Crystal; Space group; Theory; E_above_hull [meV/atom]; Cohesive energy [eV per atom]; Density ρ [g/cc]; SOC-corrected formation energy [eV per atom]
Pb1 S4 Si1 Sr1; P2₁/m, no. 11; r2SCAN+rVV10; 4; 4.46; 4.45; -1.252